Calculated properties

As₅Se₇₀Te₂₅ glass / r2SCAN+rVV10 (remark: a learned potential made the glass) / vibrational entropy at 300 K 5.60 k_B per atom / ZPE 21.9 meV/atom
44.7Bi₂O₃-37.4ZrO₂-17.9Ta₂O₅ glass (mol%) / r2SCAN+rVV10 (remark: a learned potential made the glass) / vibrational entropy at 300 K 2.97 k_B per atom / ZPE 58.9 meV/atom